Simulation summary

[r²SCAN+rVV10] monolayer h-BN on Zn(10-10): ΔE_vac on adding the sheet = -0.427 eV